Calculated properties

m-HfO2, hafnium-site lanthanum adjacent to hafnium-site zirconium (La(Hf)–Zr(Hf))
functional: PBE0
E_bind (energy cost of separating the pair) for La(Hf)× + Zr(Hf)× -> (La(Hf)-Zr(Hf))×: 0.02 eV
E_bind (energy cost of separating the pair) for La(Hf)′ + Zr(Hf)× -> (La(Hf)-Zr(Hf))′: 0.02 eV